According to DFT-r2SCAN, MoP₃ in #62 has a magnetic moment of 0.00 μB/formula unit.

According to DFT-r2SCAN, Ti₂Cu₂Ga₃ in #63 has a net magnetic moment of 0.00 μB/formula unit.

At the HSE06+D3 level, MgAl₂Si₂As₂ in #166 shows a magnetic moment per formula unit of 0.00 μB.

At the r2SCAN+rVV10 level, BaAg2C4 in P6/mmm shows a total spin moment of 0.00 μB per formula unit.